Calculated properties

rhombohedral Rb3MgPa3S8 (space group No. 166) / r²SCAN+rVV10 / electronic DOS at the Fermi energy 0.50 per eV per atom
hexagonal HfZrCSe (space group No. 187) / r²SCAN / electronic DOS at the Fermi energy 0.16 per eV per atom
Mg3Pd2Sn (space group Cmmm) / r²SCAN / electronic DOS at the Fermi energy 0.24 per eV per atom
monoclinic La6AsTe3S2 (space group No. 12) / r²SCAN+rVV10 / electronic DOS at the Fermi energy 0.40 per eV per atom
tetragonal ScZrIn2 (space group No. 123) / r²SCAN / electronic DOS at the Fermi energy 0.57 per eV per atom
ZnInSn2 (space group P4/mmm) / r²SCAN / electronic DOS at the Fermi energy 0.47 per eV per atom
cubic YRhPdZn (space group No. 216) / r²SCAN / electronic DOS at the Fermi energy 0.54 per eV per atom
tetragonal Ba2Zn4InGa3 (space group No. 115) / r²SCAN / electronic DOS at the Fermi energy 0.44 per eV per atom
tetragonal MgTi2In2 (space group No. 127) / r²SCAN / electronic DOS at the Fermi energy 0.57 per eV per atom
tetragonal Sc5HfZn4 (space group No. 123) / r²SCAN / electronic DOS at the Fermi energy 0.82 per eV per atom
monoclinic Fe3GaB (space group No. 12) / r²SCAN / electronic DOS at the Fermi energy 0.37 per eV per atom
rhombohedral LaNiPd2Ga4 (space group No. 166) / r²SCAN / electronic DOS at the Fermi energy 0.47 per eV per atom
monoclinic Ca2Zn2Ga (space group No. 15) / r²SCAN / electronic DOS at the Fermi energy 0.34 per eV per atom
CoPd3Pt4 (space group I4/mmm) / r²SCAN / electronic DOS at the Fermi energy 0.89 per eV per atom
monoclinic Hf4Co2AsP (space group No. 6) / r²SCAN / electronic DOS at the Fermi energy 0.57 per eV per atom
rhombohedral Sr2AuAl6Si4 (space group No. 166) / r²SCAN / electronic DOS at the Fermi energy 0.13 per eV per atom
MoCrFe (space group Imma) / r²SCAN / electronic DOS at the Fermi energy 1.03 per eV per atom
tetragonal HfZrPt (space group No. 123) / r²SCAN / electronic DOS at the Fermi energy 0.46 per eV per atom
tetragonal La2CoIr4As3 (space group No. 115) / r²SCAN / electronic DOS at the Fermi energy 0.44 per eV per atom
CaMgNiGe2 (space group I-4m2) / r²SCAN / electronic DOS at the Fermi energy 0.38 per eV per atom
Ba2NiUS5 (space group Cmc21) / r²SCAN+rVV10 / electronic DOS at the Fermi energy 0.26 per eV per atom
Y2FeNiC (space group P4/mmm) / r²SCAN / electronic DOS at the Fermi energy 0.54 per eV per atom
monoclinic La6Ge2AsS3 (space group No. 12) / r²SCAN+rVV10 / electronic DOS at the Fermi energy 0.22 per eV per atom
cubic MgTi3N (space group No. 221) / r²SCAN / electronic DOS at the Fermi energy 0.59 per eV per atom